{"formula": "trigonal CsCe2Cl6", "sg": "P-31m", "xc": "r2SCAN+U", "in-plane electron effective mass m*ab [mₑ]": 5.9}
{"formula": "C9H16N3O5P", "sg": "P-1", "xc": "r2SCAN+rVV10", "energy separation between the two highest valence bands [eV]": 0.00}